1. CdPb2O2ICl [Cm]: r2SCAN+rVV10 ρ_calc 7.241 g/cm^3, average nearest-neighbor distance 2.411 Å, unit-cell edge length a 12.41 Å, b-axis length 3.921 Å, cell parameter along the c axis 8.167 Å, β (conventional cell) 123.7 °
2. amorphous La2O3-TiO2 (43.9 mol% La2O3, balance TiO2): r2SCAN+rVV10 (remark: a learned potential made the glass) density d 5.55 g/cm^3